{"compound": "Zn2Cd3S2Te3", "space_group": "Imm2", "method": "PBEsol", "unit-cell volume [Å³]": 551.4, "number of atoms in the cell": 20}
{"compound": "Cs2Rb2OAt2", "space_group": "I4/mmm", "method": "SG4", "unit-cell volume [Å³]": 626.5, "number of atoms in the cell": 14}